Simulation summary

At the optPBE-vdW level, SiC in P-4m2 shows a cell volume V of 86.74 Å³ and a number of formula units Z of 4. At the PBE level, Be<sub>5</sub>Hf in P6/mmm shows a cell volume V of 60.96 Å³, a number of formula units Z of 1 and a volume per atom of 10.16 Å³. At the r2SCAN level, yttria (Y<sub>2</sub>O<sub>3</sub>) in P2<sub>1</sub>/m shows a cell volume V (20 atoms) of 274.0 Å³. According to HSE06, As<sub>2</sub>Fe<sub>3</sub>O<sub>8</sub> in P-1 has a cell volume V (13 atoms) of 167.2 Å³ and a volume per atom of 12.86 Å³.